First-principles data

r2SCAN+U run on KCr(SO4)2 (P-3) finished: calculated band gap = 3.46 eV
HSE06 run on Ca2HfSe4 (Pbam) finished: calculated band gap = 1.75 eV
r2SCAN+D4 run on orthorhombic Ga4As3Sb (Pmm2), V_Ga (q = 0) (next to 4 As), supercell size: 32 atoms (remark: doubtful: the moment doesn't fit the electron count, so bands are partly filled on this k-mesh) finished: calculated widest gap near the Fermi level = 0.458 eV, calculated gap between filled and empty levels = 0.000 eV [experiment: GaAs0.75Sb0.25 (alloy, F-43m): band gap = 1.08 eV (film, 300 K, photoemission)]
r²SCAN run on orthorhombic Ga5Rh6Mg (Immm) finished: plasma frequency = 4.31 eV, rms Fermi velocity = 7.92 ×10⁵ m/s, resistivity times mean free path = 23.2 ×10⁻¹⁶ Ω m², lowest plasma frequency = 4.04 eV, highest plasma frequency = 4.69 eV, resistivity times mean free path along best axis = 20.4 ×10⁻¹⁶ Ω m²